First-principles data

At the PBEsol level, Th3RhAl3Si2 [P-62m, No. 189] shows an electrical resistivity of a square nanowire 8 nm wide at 300 K of 56.3 uOhm cm.

At the PBEsol level, MoN [P63/mmc] shows an electrical resistivity of a square nanowire 8 nm wide at 300 K of 16.9 uOhm cm.

According to PBEsol, Mg2RhPd [Fm-3m, No. 225] has an electrical resistivity of a square nanowire 8 nm wide at 300 K of 25.2 uOhm cm.

At the PBEsol level, La2IrI [P-3m1, No. 164] shows an electrical resistivity of a square nanowire 8 nm wide at 300 K of 74.3 uOhm cm.